DFT results

- Te–Ga defect in Si (thickness 10 µm, doping 2e14 cm⁻³): VASP (PBE, full mesh) first level above the VBM 0.878 eV, last level's depth below the conduction band minimum 0.276 eV, log10 dark current -19.6 A/cm²